DFT results

* largely disordered Mg3Mo gate electrode on a-Al2O3: r2SCAN with HSE06 band edges (remark: a learned potential made the glass; doubtful) φ_Bp 5.036 eV
* Nb3Rh gate electrode on a-SiO2: r2SCAN with HSE06 band edges (remark: a learned potential made the glass; doubtful) φ_Bp 5.181 eV
* a-P0.8Al0.2O2.3/GaN interface: r2SCAN with hybrid band edges (remark: a learned potential made the glass) valence-band edge of the semiconductor above that of the insulator 1.185 eV
* Pt3Mn gate electrode on a-SiO2: r2SCAN with HSE06 band edges (remark: a learned potential made the glass; doubtful) φ_Bp 4.269 eV
* a-Si0.7Ta0.3O1.84N0.2/4H-SiC interface: r2SCAN with hybrid band edges (remark: a learned potential made the glass) valence-band edge of the semiconductor above that of the insulator 1.72 eV
* BiPt gate electrode on a-HfO2: r2SCAN with HSE06 band edges (remark: a learned potential made the glass; doubtful) φ_Bp 3.54 eV
* crystalline Pt3Ir gate electrode on a-Al2O3, interfacial oxygen 7 nm⁻²: r2SCAN with HSE06 band edges (remark: a learned potential made the glass; doubtful) φ_Bp 1.73 eV
* V3Ta gate electrode on a-ZrO2: r2SCAN with HSE06 band edges (remark: a learned potential made the glass; doubtful) φ_Bp 3.966 eV
* largely disordered La3Mo on amorphous HfSiO4 with 2 O/nm² between them: r2SCAN with HSE06 band edges (remark: a learned potential made the glass; doubtful) φ_Bp 5.131 eV
* crystalline Mo3TiC4 gate electrode on a-ZrO2: r2SCAN with HSE06 band edges (remark: a learned potential made the glass; doubtful) φ_Bp 3.75 eV
* a-Be0.7Mg0.3O/GaN interface: r2SCAN with hybrid band edges (remark: a learned potential made the glass) valence-band edge of the semiconductor above that of the insulator 1.698 eV
* NiW gate electrode on a-Al2O3: r2SCAN with HSE06 band edges (remark: a learned potential made the glass; doubtful) φ_Bp 4.171 eV